formula  space group  method  cell volume V [Å³]  number of atoms in the cell
SrLuPt$_2$P$_2$  P$\bar{3}$m1, #164  r2SCAN meta-GGA  120.3  6